Calculated properties

* fcc copper: PBE cell volume V 47.93 Å³, number of atoms in the cell 4
* Sc5Ru6Si (space group Immm): r2SCAN cell volume V (24 atoms) 372.5 Å³
* Ca2YNbO6 (space group #14): r2SCAN conventional cell volume (20 atoms) 261.2 Å³
* rock-salt ScBi (space group Fm-3m): LDA unit cell volume 202.8 Å³, number of atoms in the cell 8
* MoGeSi (space group #107): PET-MAD-S 1.6 (machine-learned potential) unit cell volume 84.70 Å³, number of atoms in the cell 6
* cobalt(II) orthosilicate (Co2SiO4) (space group #227): r2SCAN+U unit cell volume (56 atoms) 541.5 Å³, volume per atom 9.670 Å³
* iron platinum (FePt) (space group #166): r2SCAN volume of the unit cell (hexagonal axes, Z = 3) 83.91 Å³
* gadolinium oxybromide (GdOBr) (space group #129): r2SCAN+rVV10 unit cell volume 122.0 Å³, number of formula units Z 2
* TaRhPtPd (space group I-4m2): optPBE-vdW conventional cell volume (8 atoms) 124.6 Å³
* AlGa3N2As2 (space group #156): PBEsol volume of the conventional unit cell (8 atoms) 132.8 Å³, volume per atom 16.60 Å³
* Ti6Ru2Zn3Cd (space group #107): r2SCAN volume of the conventional unit cell 372.1 Å³, number of formula units Z 2, volume per atom 15.50 Å³
* CrWN2 (space group #25): PBE (remark: doubtful) conventional cell volume (Z = 1) 37.23 Å³